| Crystal | Space group | Method | Result |
|---|---|---|---|
| BaNb₂N₄ | Cc | r2SCAN | isochoric heat capacity (50 K) 32.9 J/(mol K); isochoric heat capacity (100 K) 65.1 J/(mol K); isochoric heat capacity (200 K) 106.4 J/(mol K); isochoric heat capacity (298 K) 130.9 J/(mol K); isochoric heat capacity (600 K) 160.3 J/(mol K); isochoric heat capacity (1000 K) 168.7 J/(mol K) |
| Lu₃RuO₇ | Amm2 | r2SCAN | isochoric heat capacity (50 K) 43 J/(mol K); isochoric heat capacity (100 K) 98 J/(mol K); isochoric heat capacity (200 K) 175 J/(mol K); isochoric heat capacity (298 K) 216 J/(mol K); isochoric heat capacity (600 K) 256 J/(mol K); isochoric heat capacity (1000 K) 267 J/(mol K) |
| Sr2Ag(PO4)2 | C2/m | r2SCAN | isochoric heat capacity (50 K) 52 J/(mol K); isochoric heat capacity (100 K) 116 J/(mol K); isochoric heat capacity (200 K) 186 J/(mol K); isochoric heat capacity (298 K) 228 J/(mol K); isochoric heat capacity (600 K) 287 J/(mol K); isochoric heat capacity (1000 K) 309 J/(mol K) |
| MoCoB | Pnma | r2SCAN | isochoric heat capacity (50 K) 4.8 J/(mol K); isochoric heat capacity (100 K) 22.8 J/(mol K); isochoric heat capacity (200 K) 47.7 J/(mol K); isochoric heat capacity (298 K) 59.4 J/(mol K); isochoric heat capacity (600 K) 70.2 J/(mol K); isochoric heat capacity (1000 K) 73.2 J/(mol K) |
| Cm₆HfO₁₂ | R-3 | r2SCAN | isochoric heat capacity (50 K) 0.58 k_B per atom; isochoric heat capacity (100 K) 1.27 k_B per atom; isochoric heat capacity (200 K) 2.18 k_B per atom; isochoric heat capacity (298 K) 2.55 k_B per atom; isochoric heat capacity (600 K) 2.87 k_B per atom; isochoric heat capacity (1000 K) 2.96 k_B per atom |
| Fe2SeS | P4mm | r²SCAN+rVV10 | isochoric heat capacity (50 K) 23.6 J/(mol K); isochoric heat capacity (100 K) 53.6 J/(mol K); isochoric heat capacity (200 K) 82.0 J/(mol K); isochoric heat capacity (298 K) 91.2 J/(mol K); isochoric heat capacity (600 K) 97.6 J/(mol K); isochoric heat capacity (1000 K) 98.8 J/(mol K) |
| Rb₂Pb₃I₈ | C2/m | r²SCAN+rVV10 | isochoric heat capacity (50 K) 246 J/(mol K); isochoric heat capacity (100 K) 300 J/(mol K); isochoric heat capacity (200 K) 318 J/(mol K); isochoric heat capacity (298 K) 321 J/(mol K); isochoric heat capacity (600 K) 324 J/(mol K); isochoric heat capacity (1000 K) 324 J/(mol K) |
| CdZn₄Se₅ | R3m | r2SCAN | isochoric heat capacity (50 K) 88 J/(mol K); isochoric heat capacity (100 K) 171 J/(mol K); isochoric heat capacity (200 K) 224 J/(mol K); isochoric heat capacity (298 K) 238 J/(mol K); isochoric heat capacity (600 K) 246 J/(mol K); isochoric heat capacity (1000 K) 248 J/(mol K) |